{"compound": "Ba2PbTiO6", "space_group": "Pm", "method": "r²SCAN", "volume of the unit cell [Å³]": 431.1, "number of formula units Z": 3}
{"compound": "CoLiSe2", "space_group": "R-3m, rhombohedral", "method": "GGA-PBEsol", "volume of the unit cell (hexagonal axes, Z = 3) [Å³]": 196.5}
{"compound": "InAg3Tl2Te4", "space_group": "Pmc21, orthorhombic", "method": "r²SCAN+rVV10", "volume of the unit cell (20 atoms) [Å³]": 591.6}
{"compound": "GaNiFeMn", "space_group": "F-43m, cubic", "method": "HSE", "remark": "doubtful", "volume of the unit cell (Z = 4) [Å³]": 211.3, "volume per atom [Å³]": 13.21}
{"compound": "WTi3", "space_group": "Immm, orthorhombic", "method": "GGA-PBEsol", "volume of the unit cell (Z = 2) [Å³]": 129.4}
{"compound": "Cd4Sr2Ba2Si3Ge", "space_group": "I4mm, tetragonal", "method": "GAM", "volume of the unit cell [Å³]": 669.3, "number of formula units Z": 2, "volume per atom [Å³]": 27.89}
{"compound": "TaTeSe", "space_group": "C2/m, monoclinic", "method": "r²SCAN+D4", "volume of the unit cell (12 atoms) [Å³]": 296.3, "volume per atom [Å³]": 24.69}
{"compound": "Cd2Zn2S3Se", "space_group": "Cmm2", "method": "r²SCAN", "volume of the unit cell [Å³]": 369.8, "number of formula units Z": 2}
{"compound": "Li5Cl4Br", "space_group": "Immm, orthorhombic", "method": "GGA-PBEsol", "volume of the unit cell [Å³]": 339.0, "number of formula units Z": 2}
{"compound": "Pt3Pd3Y2Si", "space_group": "P1, triclinic", "method": "GGA-PBEsol", "volume of the unit cell (9 atoms) [Å³]": 154.6}
{"compound": "HfNiF6", "space_group": "Fm-3m, cubic", "method": "GGA-PBE", "volume of the unit cell (32 atoms) [Å³]": 521.9}
{"compound": "Ti2MgCaO6", "space_group": "C2/c, monoclinic", "method": "r²SCAN", "volume of the unit cell (Z = 4) [Å³]": 500.4}
{"compound": "Ga4NP2As", "space_group": "Cm, monoclinic", "method": "HSE", "volume of the unit cell [Å³]": 293.1, "number of atoms in the cell": 16}
{"compound": "ZnGa2N", "space_group": "Cmcm, orthorhombic", "method": "GGA-PBEsol", "volume of the unit cell (16 atoms) [Å³]": 212.2, "volume per atom [Å³]": 13.26}
{"compound": "KGeSb", "space_group": "P63mc, hexagonal", "method": "r²SCAN", "volume of the unit cell (Z = 2) [Å³]": 192.9, "volume per atom [Å³]": 32.15}
{"compound": "SnGe3", "space_group": "R3m, rhombohedral", "method": "r²SCAN", "volume of the unit cell (hexagonal axes) [Å³]": 310.1, "number of formula units Z": 3, "volume per atom [Å³]": 25.84}